Compound, Symmetry, System, Functional, Surface energy σ [J/m²]
tetragonal CoSe, "P4/nmm, No. 129", (001) surface, r²SCAN+rVV10, 0.24